Simulation summary

| Formula | Symmetry | System | Functional | Computed E$_g$^dir (G0W0, no excitonic effects) [eV] |
|---|---|---|---|---|
| monoclinic Zr$_3$K$_2$O$_7$ | P2$_1$/m | gap: G0W0 | G0W0 from r2SCAN | 6.88 |